Calculated properties

crystal; symmetry; system; experiment; method; remark; result
Sr2Pd3; Immm; -; -; MACE-MPA-0 (machine-learned potential); -; lowest zone-centre optic mode frequency (negative when imaginary) 63.63 1/cm
Lu5Si5O17; P1; -; -; r²SCAN; -; "density ρ 6.19 g/cm3; energy relative to the most stable decomposition products 33 meV atom⁻¹; cohesive energy 6.85 eV/atom"
Nb2Mo2O11; P-1; -; -; r2SCAN+U; -; "shear modulus 55 GPa; Young modulus 145 GPa"
ScHf4C3N2; R-3m; -; -; r²SCAN; -; "elastic tensor component C11 507 GPa; elastic tensor component C12 114 GPa; elastic tensor component C13 115 GPa; elastic tensor component C33 493 GPa; elastic tensor component C44 194 GPa; elastic tensor component C14 -2.0 GPa"
PaP2S6; P42/m; -; -; r2SCAN+rVV10; -; "principal EFG component Vzz at the P site 1.40 ×10²¹ V/m²; EFG asymmetry parameter η at the P site 0.04"
MnIrO3; R-3; -; -; vdW-DF-cx; "not the ground state; doubtful: it includes the strain energy of another functional's geometry"; formation energy -1.06 eV/atom
minrecordite CaZn(CO3)2; -; -; -; r²SCAN; -; "lattice thermal conductivity along the a axis at 300 K from the Boltzmann transport equation with r2SCAN 4.51 W/(m·K); lattice contribution to the thermal conductivity along b at 300 K (Boltzmann transport, r2SCAN meta-GGA) 4.51 W/(m·K); r2SCAN BTE lattice thermal conductivity along c at 300 K 3.87 W/(m·K); phonon MFP at 50% of cumulative κL at 300 K from the Boltzmann transport equation with r2SCAN 14.3 nm; isotopically pure average lattice thermal conductivity at 300 K (r2SCAN, BTE) 4.32 W/(m·K); four-phonon scattering fraction for heat-carrying modes at 300 K from the Boltzmann transport equation with r2SCAN 11.5 %"
La2PtAs; Cmcm; -; -; r2SCAN+rVV10; -; formation energy -1.46 eV/atom
Sc3P; Pnma; (001) surface, ending in P over 3 Sc; -; r²SCAN; -; work function φ 3.39 eV
Ba2OSe; Pnma; -; -; r2SCAN+SOC; -; "magnitude of the valence-band spin splitting 0.00 meV; valence-band spin-splitting constant 0.00 eV Å; CB spin splitting 0.00 meV; linear spin-splitting coefficient of the conduction band 0.00 eV Å"
delafossite silver chromium dioxide; -; -; -; r2SCAN+U; -; largest magnetic moment from the spin density integrated over an atomic sphere 2.47 μB
NaCmSe2; R-3m; -; -; r2SCAN+rVV10; -; "me* in the ab plane 0.56 m_e; electron effective mass along c 0.82 m_e"
Mg2Ga2SeS4; P-3m1; temperature: 600 K; -; r2SCAN+rVV10; -; "lattice thermal conductivity (κl) along [100] 6.0 W/(m·K); lattice thermal conductivity along the b axis 6.0 W/(m·K)"
CdAs; Pbca; -; -; r2SCAN+rVV10; -; mean atomic volume 23.5 Å³ per atom
P-3m1 MgAl2C2(10-11) on I4/mmm Ca4As2O(001); -; -; -; r2SCAN+rVV10; -; "separation work 0.897 J/m²; minimum interfacial distance 2.62 Å; interface dipole (ID) 0.403 eV"
ScPaTe4; P2/m; -; -; r2SCAN+rVV10; -; "average Bader volume of Sc 11.9 Å3; average Bader volume of Pa 21.9 Å3; average Bader volume of Te 42.9 Å3"
C2H5LiS (lithium thioethoxide); P21/c; electron carriers; -; r2SCAN+SOC; -; "900 K Seebeck coefficient when doped to 1e+18 carriers per cubic centimeter -637 μV/K; 900 K Seebeck coefficient when doped to 1e+19 carriers per cubic centimeter -439 μV/K; 900 K Seebeck coefficient when doped to 1e+20 carriers per cubic centimeter -246 μV/K; 900 K Seebeck coefficient when doped to 1e+21 carriers per cubic centimeter -87 μV/K"
Ti3FePd2Al3; P-62m; -; -; r²SCAN; -; "Re(ε) at 633 nm 4.7; imaginary relative permittivity (2nk) at 633 nm 23"
Rb2WBr6; C2/m; -; -; r2SCAN+U+rVV10 shifted to the HSE06 gap; -; "refractive index extrapolated to infinite wavelength 2.06; ion-clamped dielectric constant 4.25; n at 589 nm 2.37; E_onset (direct absorption, α = 1/μm) 1.44 eV; theoretical absorption threshold measured from the band-gap energy 0.26 eV; E_onset (direct absorption, α = 10/μm) 3.15 eV"
Sr3Ga2SnGe; Imm2; -; -; r²SCAN; -; "length of lattice vector a 4.342 Å; b lattice parameter 4.866 Å; lattice parameter c 19.36 Å; density ρ 4.819 g/cm3; mean nearest-neighbour distance 2.892 Å"
Pd6SnAs; P4/mmm; -; -; r²SCAN; -; "ε″ (interband, 0.5 eV) 44; ε″ (interband, 0.75 eV) 42; ε″ (interband, 1 eV) 42; ε″ (interband, 1.25 eV) 43; ε″ (interband, 1.5 eV) 36; ε″ (interband, 2 eV) 36"
BaRhSi2; Cmcm; -; -; r²SCAN; -; "principal EFG component Vzz at the Ba site -13.0 ×10²¹ V/m²; EFG asymmetry parameter η at the Ba site 0.62; magnitude of e²qQ/h at the Ba site 74.0 MHz; position of the highest-frequency peak in the barium NQR spectrum 39.3 MHz; principal EFG component Vzz at the Rh site 6.04 ×10²¹ V/m²; EFG asymmetry parameter η at the Rh site 0.64"
GdYPt4Sn2; P-6m2; -; -; r²SCAN; -; "Gd 5d contribution to N(EF) in states per eV per Gd atom 0.48; Gd 4f contribution to N(EF) in states per eV per Gd atom 0.025; Y 4d contribution to N(EF) in states per eV per Y atom 0.47; Pt 5d contribution to N(EF) in states per eV per Pt atom 0.19; Sn 5s contribution to N(EF) in states per eV per Sn atom 0.033; Sn 5p contribution to N(EF) in states per eV per Sn atom 0.53"
chalcopyrite-ordered GaSb0.5As0.5(101) surface; -; outermost layer half a layer of Sb, subsurface Ga, from the bulk band edges; -; r2SCAN+rVV10; -; conduction band minimum below the vacuum level 3.86 eV
cubic caesium cadmium chloride; -; +3% isotropic strain within the (001) plane; unstrained CsCdCl3 (P63/mmc): density 3.96 g/cm³ (single crystal, measured density); r²SCAN; -; "density ρ 3.855 g/cm3; mean nearest-neighbour distance 2.864 Å; shortest Cl–neighbor distance in the first coordination shell 2.581 Å; longest Cl bond length in the first coordination shell 2.709 Å; strain perpendicular to the (001) plane -1.861 %"
ordered PbS0.5Te0.5; C2/m; -; -; WC; doubtful: it includes the strain energy of another functional's geometry; ΔE vs. I41/amd order -36.23 meV atom⁻¹
La2SiO5; C2/c; (001) surface, ending in La over O, from the bulk band edges; -; HSE; -; conduction band minimum below the vacuum level -0.54 eV
MnNi4; Immm; -; Ni0.8Mn0.2 (alloy): saturation moment per atom 0.43 μB (96 K, at elevated temperature, not extrapolated to 0 K, magnetization); r2SCAN+SOC; -; spin magnetisation 1.36 T
Rb3Sr2BiO6; C2/m; -; -; r²SCAN; -; "principal EFG component Vzz at the Sr site 9.59 ×10²¹ V/m²; EFG asymmetry parameter η at the Sr site 0.04; magnitude of e²qQ/h at the Sr site 70.7 MHz; position of the highest-frequency peak in the strontium NQR spectrum 11.8 MHz; principal EFG component Vzz at the Bi site 4.85 ×10²¹ V/m²; EFG asymmetry parameter η at the Bi site 0.19"
NASICON-type BaZr4(PO4)6; -; electron carriers; -; r2SCAN+SOC; The electrons are so heavy that they may hop rather than move in bands, which the calculation assumes; "900 K Seebeck coefficient when doped to 1e+18 carriers per cubic centimeter -797 μV/K; 900 K Seebeck coefficient when doped to 1e+19 carriers per cubic centimeter -598 μV/K; 900 K Seebeck coefficient when doped to 1e+20 carriers per cubic centimeter -400 μV/K; 900 K Seebeck coefficient when doped to 1e+21 carriers per cubic centimeter -203 μV/K"
Sc4Mg3Zn; P4/mmm; -; -; r²SCAN; -; "plasma energy ħω_p 2.91 eV; r.m.s. Fermi speed 2.93 ×10⁵ m/s; interconnect figure of merit ρλ 19.4 ×10⁻¹⁶ Ω m²; lowest free-carrier plasma energy 2.52 eV; largest principal value of ωp 3.09 eV; product of resistivity and electron mean free path along the most favourable axis 16.8 ×10⁻¹⁶ Ω m²"
Ba2PdGa2; C2/m; -; -; r²SCAN; -; "reflectivity for light of wavelength 450 nm 43 %; reflectivity for light of wavelength 550 nm 51 %; reflectivity for light of wavelength 633 nm 56 %; reflectivity for light of wavelength 650 nm 57 %"